- SrMgBiF (P4/nmm, #129), temperature: 600 K: r2SCAN+rVV10 cubic forces at classical thermal displacements percent of harmonic 29, four phonon percent of heat carrying phonons scattering 15, tunnelling percent of conductivity 11
- RbLi₆(BO₃)₂F (Pnma, #62), temperature: 300 K: r2SCAN meta-GGA cubic forces at classical thermal displacements percent of harmonic 17, four phonon percent of heat carrying phonons scattering 16, tunnelling percent of conductivity 42
- Li2CrVO4 (C2/m), at 600 K: r2SCAN+U cubic forces at classical thermal displacements percent of harmonic 22, four phonon percent of heat carrying phonons scattering 18, tunnelling percent of conductivity 15
- TiVO3 (R-3), at 300 K: r2SCAN+U cubic forces at classical thermal displacements percent of harmonic 16, four phonon percent of heat carrying phonons scattering 3, tunnelling percent of conductivity 2
- K₂Co₃V₂O₈(OH)₂ (C2/m, #12), temperature: 300 K: r2SCAN+U cubic forces at classical thermal displacements percent of harmonic 17, four phonon percent of heat carrying phonons scattering 13, tunnelling percent of conductivity 11
- BaFeRhO6 (P312), at 600 K: r2SCAN+U cubic forces at classical thermal displacements percent of harmonic 22, four phonon percent of heat carrying phonons scattering 12, tunnelling percent of conductivity 12
- WRu₃ (P6̄m2, #187), temperature: 600 K: r2SCAN meta-GGA cubic forces at classical thermal displacements percent of harmonic 19, four phonon percent of heat carrying phonons scattering 15, tunnelling percent of conductivity 1
- MnFeOTe (P2₁/m, #11), temperature: 300 K: r2SCAN meta-GGA cubic forces at classical thermal displacements percent of harmonic 21, four phonon percent of heat carrying phonons scattering 12, tunnelling percent of conductivity 5
- La₃YFe₄O₁₂ (Pm, #6), temperature: 300 K: r2SCAN+U cubic forces at classical thermal displacements percent of harmonic 14, four phonon percent of heat carrying phonons scattering 6, tunnelling percent of conductivity 13
- tricalcium diantimonide (Ca₃Sb₂) (P3̄m1, #164), temperature: 300 K: r2SCAN+rVV10 cubic forces at classical thermal displacements percent of harmonic 19, four phonon percent of heat carrying phonons scattering 10, tunnelling percent of conductivity 6
- CoSbAsO₆ (P3̄1c, #163), temperature: 300 K: r2SCAN+U cubic forces at classical thermal displacements percent of harmonic 11, four phonon percent of heat carrying phonons scattering 5, tunnelling percent of conductivity 2
- Zr₂Pd₂GaBi (I4̄2d, #122), temperature: 600 K: r2SCAN meta-GGA cubic forces at classical thermal displacements percent of harmonic 21, four phonon percent of heat carrying phonons scattering 6, tunnelling percent of conductivity 5
- Ca2Pd3O8 (C2/m), at 300 K: r2SCAN meta-GGA cubic forces at classical thermal displacements percent of harmonic 14, four phonon percent of heat carrying phonons scattering 3, tunnelling percent of conductivity 1
- Ta₅N₆ (P6₃/mcm, #193), temperature: 600 K: r2SCAN meta-GGA cubic forces at classical thermal displacements percent of harmonic 18, four phonon percent of heat carrying phonons scattering 18, tunnelling percent of conductivity 8
- Ca₃Si₉B₃₆C (R3m, #160), temperature: 600 K: r2SCAN meta-GGA cubic forces at classical thermal displacements percent of harmonic 17, four phonon percent of heat carrying phonons scattering 4, tunnelling percent of conductivity 5
- geikielite (MgTiO3) (R-3), at 300 K: r2SCAN meta-GGA cubic forces at classical thermal displacements percent of harmonic 14, four phonon percent of heat carrying phonons scattering 4, tunnelling percent of conductivity 5